First-principles data

We ran r²SCAN on orthorhombic BaLu2Se4 (Pnma, orthorhombic) and found that its magnetic moment is 0.00 μB per formula unit.

We ran HSE on Co2TiGa (Fm-3m) (remark: in its own antiferromagnetic order) and found that its magnetic moment is 0.00 μB per formula unit.

We ran r²SCAN on cubic NaCr7O12 (Im-3, cubic) (remark: another spin order may be lower) and found that its magnetic moment is 19.0 μB per formula unit.

We ran GGA-PBE on hexagonal UAgP (P63/mmc, hexagonal) and found that its magnetic moment is 2.89 μB per formula unit.